DFT results

[r2SCAN meta-GGA] Al3 La1 Pt1 (space group I4mm): resistivity from phonons at 300 K (in the basal plane) = 23.90 μΩ cm, resistivity from phonons at 300 K (along c) = 30.84 μΩ cm, electron-phonon coupling constant λ = 0.466, electrons' mean free path at 300 K = 6.617 nm
[r2SCAN meta-GGA] Ga1 Mg1 Pd4 Zn2 (space group P4/mmm): resistivity from phonons at 300 K (in the basal plane) = 7.433 μΩ cm, resistivity from phonons at 300 K (along c) = 4.169 μΩ cm, electron-phonon coupling constant λ = 0.226, electrons' mean free path at 300 K = 22.37 nm
[r2SCAN meta-GGA] PdAg3 (space group P63/mmc): resistivity from phonons at 300 K (in the basal plane) = 2.119 μΩ cm, resistivity from phonons at 300 K (along c) = 1.903 μΩ cm, electron-phonon coupling constant λ = 0.098, electrons' mean free path at 300 K = 53.04 nm
[r2SCAN meta-GGA] C1 Ga1 Nb1 Zr1 (space group P-3m1): resistivity from phonons at 300 K (in the basal plane) = 47.61 μΩ cm, resistivity from phonons at 300 K (along c) = 41.96 μΩ cm, electron-phonon coupling constant λ = 0.373, electrons' mean free path at 300 K = 6.898 nm
[r2SCAN meta-GGA] Ta2VRh (space group P4/mmm): resistivity from phonons at 300 K (in the basal plane) = 27.91 μΩ cm, resistivity from phonons at 300 K (along c) = 48.65 μΩ cm, electron-phonon coupling constant λ = 0.610, electrons' mean free path at 300 K = 3.536 nm
[r2SCAN meta-GGA] B6 Nb2 Y1 (space group P6/mmm): resistivity from phonons at 300 K (in the basal plane) = 10.48 μΩ cm, resistivity from phonons at 300 K (along c) = 13.62 μΩ cm, electron-phonon coupling constant λ = 0.409, electrons' mean free path at 300 K = 10.66 nm